Simulation summary

According to r²SCAN, NiPdZnGa (P4mm) has an electric field gradient V$_{zz}$ at Ga of -0.90 ×10²¹ V/m², an asymmetry parameter of the electric field gradient at Ga of 0.00, a magnitude of e²qQ/h at the Ga site of 3.73 MHz and a Ga NQR frequency ν$_{NQR}$ (highest line) of 1.86 MHz.
According to r²SCAN+rVV10, Cs$_{2}$BeHfSe$_{4}$ (Fddd) has an electric field gradient V$_{zz}$ at Se of 11.4 ×10²¹ V/m² and an asymmetry parameter of the electric field gradient at Se of 0.27.
At the r²SCAN+rVV10 level, CsSbH2Cl8 (P-1) shows an electric field gradient V$_{zz}$ at Cs of 2.43 ×10²¹ V/m², an asymmetry parameter of the electric field gradient at Cs of 0.67, a magnitude of e²qQ/h at the Cs site of 0.202 MHz, a Cs NQR frequency ν$_{NQR}$ (highest line) of 0.041 MHz, an electric field gradient V$_{zz}$ at Sb of 3.01 ×10²¹ V/m² and an asymmetry parameter of the electric field gradient at Sb of 0.97.
At the r²SCAN level, Eu$_{2}$BN$_{2}$Br (R$\bar{3}$m) shows an electric field gradient V$_{zz}$ at Br of 3.54 ×10²¹ V/m², an asymmetry parameter of the electric field gradient at Br of 0.00, a magnitude of e²qQ/h at the Br site of 26.4 MHz and a Br NQR frequency ν$_{NQR}$ (highest line) of 13.2 MHz.
According to r²SCAN, La3Ir2Pd2Si4 (Immm) has an electric field gradient V$_{zz}$ at Pd of 20.5 ×10²¹ V/m², an asymmetry parameter of the electric field gradient at Pd of 0.05, a magnitude of e²qQ/h at the Pd site of 327 MHz and a Pd NQR frequency ν$_{NQR}$ (highest line) of 98.0 MHz.
According to r²SCAN, Ba$_{8}$RhPt$_{2}$Sb (P2/m) has an electric field gradient V$_{zz}$ at Rh of -3.89 ×10²¹ V/m², an asymmetry parameter of the electric field gradient at Rh of 0.76, an electric field gradient V$_{zz}$ at Sb of -11.0 ×10²¹ V/m², an asymmetry parameter of the electric field gradient at Sb of 1, a magnitude of e²qQ/h at the Sb site of 145 MHz and a Sb NQR frequency ν$_{NQR}$ (highest line) of 38.4 MHz.
At the r²SCAN level, MgHfZr2C (P4/mmm) shows an electric field gradient V$_{zz}$ at Mg of -0.10 ×10²¹ V/m², an asymmetry parameter of the electric field gradient at Mg of 0.00, a magnitude of e²qQ/h at the Mg site of 0.466 MHz, a Mg NQR frequency ν$_{NQR}$ (highest line) of 0.140 MHz, an electric field gradient V$_{zz}$ at Hf of -56.1 ×10²¹ V/m² and an asymmetry parameter of the electric field gradient at Hf of 0.00.
At the r²SCAN level, Rh$_{2}$AgZn$_{3}$ (P4/mmm) shows an electric field gradient V$_{zz}$ at Rh of 0.88 ×10²¹ V/m², an asymmetry parameter of the electric field gradient at Rh of 0.00, an electric field gradient V$_{zz}$ at Ag of -7.28 ×10²¹ V/m² and an asymmetry parameter of the electric field gradient at Ag of 0.00.
At the r²SCAN+U level, Ce$_{4}$RhBr$_{5}$ (C2/m) shows an electric field gradient V$_{zz}$ at Rh of -17.8 ×10²¹ V/m² and an asymmetry parameter of the electric field gradient at Rh of 0.45.
According to r²SCAN, Ba$_{3}$MgSn (P2$_{1}$/c) has an electric field gradient V$_{zz}$ at Mg of 0.80 ×10²¹ V/m², an asymmetry parameter of the electric field gradient at Mg of 0.62, a magnitude of e²qQ/h at the Mg site of 3.86 MHz, a Mg NQR frequency ν$_{NQR}$ (highest line) of 1.09 MHz, an electric field gradient V$_{zz}$ at Sn of 4.65 ×10²¹ V/m² and an asymmetry parameter of the electric field gradient at Sn of 0.64.
At the r²SCAN level, Sc2CoNiGa10 (P4/mmm) shows an electric field gradient V$_{zz}$ at Sc of -0.66 ×10²¹ V/m², an asymmetry parameter of the electric field gradient at Sc of 0.00, a magnitude of e²qQ/h at the Sc site of 3.50 MHz, a Sc NQR frequency ν$_{NQR}$ (highest line) of 0.750 MHz, an electric field gradient V$_{zz}$ at Ni of -0.75 ×10²¹ V/m² and an asymmetry parameter of the electric field gradient at Ni of 0.00.
According to r²SCAN+rVV10, Ba$_{3}$P$_{2}$S$_{8}$ (P$\bar{3}$m1) has an electric field gradient V$_{zz}$ at P of -0.38 ×10²¹ V/m² and an asymmetry parameter of the electric field gradient at P of 0.00.
According to r²SCAN, Sc$_{2}$MgPd$_{2}$Zn$_{2}$ (C2/m) has an electric field gradient V$_{zz}$ at Zn of -2.61 ×10²¹ V/m², an asymmetry parameter of the electric field gradient at Zn of 0.03, a magnitude of e²qQ/h at the Zn site of 7.71 MHz and a Zn NQR frequency ν$_{NQR}$ (highest line) of 2.31 MHz.
At the r²SCAN level, Tm$_{2}$Te$_{4}$SO$_{14}$ (P$\bar{1}$) shows an electric field gradient V$_{zz}$ at S of -1.35 ×10²¹ V/m², an asymmetry parameter of the electric field gradient at S of 0.42, a magnitude of e²qQ/h at the S site of 2.27 MHz and a S NQR frequency ν$_{NQR}$ (highest line) of 1.17 MHz.
According to r²SCAN+U, LaMnGaO$_{5}$ (Pbam) has an electric field gradient V$_{zz}$ at La of 10.7 ×10²¹ V/m², an asymmetry parameter of the electric field gradient at La of 0.29, a magnitude of e²qQ/h at the La site of 53.5 MHz, a La NQR frequency ν$_{NQR}$ (highest line) of 11.4 MHz, an electric field gradient V$_{zz}$ at Mn of -2.71 ×10²¹ V/m² and an asymmetry parameter of the electric field gradient at Mn of 0.26.
At the r²SCAN+rVV10 level, C3H4BrCdN3S (P21/c) shows an electric field gradient V$_{zz}$ at Cd of 10.0 ×10²¹ V/m², an asymmetry parameter of the electric field gradient at Cd of 0.88, an electric field gradient V$_{zz}$ at S of 21.0 ×10²¹ V/m², an asymmetry parameter of the electric field gradient at S of 0.39, a magnitude of e²qQ/h at the S site of 35.2 MHz and a S NQR frequency ν$_{NQR}$ (highest line) of 18.0 MHz.